Calculated properties

| crystal | symmetry | functional | result |
|---|---|---|---|
| Nb2V3Mo | R-3m | PET-OMAD-S (machine-learned potential) | unit-cell volume (hexagonal axes) 273.0 Å³; number of formula units Z 3; volume per atom 15.17 Å³ |
| NiBBi | P-1 | r2SCAN+rVV10 | unit-cell volume 1255 Å³; number of formula units Z 24; volume per atom 17.43 Å³ |
| ThAl2CaO6 | P21/m | DFT (r2SCAN) | unit-cell volume 210.2 Å³; number of atoms in the cell 20 |
| Cs2AgFeBr6 | Fm-3m | r2SCAN+U+rVV10 | unit-cell volume 1232 Å³; number of atoms in the cell 40 |
| Zn2PbSeTe2 | P3m1 | DFT (r2SCAN) | unit-cell volume 187.7 Å³; number of formula units Z 1 |
| Cd4MgSSe4 | Imm2 | PET-OMAD-S (machine-learned potential) | unit-cell volume 539.4 Å³; number of formula units Z 2 |
| VTi2HfSi4 | Pmm2 | DFT-PBE | unit-cell volume (Z = 1) 123.3 Å³ |
| Co13Mn6 | R-3 | DFT (r2SCAN) | unit-cell volume (hexagonal axes) 1326 Å³; number of formula units Z 6 |